DFT results

AM05 predicts that hexagonal TaZn3 in #187 (remark: doubtful: it includes the strain energy of another functional's geometry) has a formation energy of 0.1 eV per atom.
r2SCAN+rVV10 predicts that triclinic C14H12F2N4S2 in #2 has a formation energy of -0.1 eV per atom.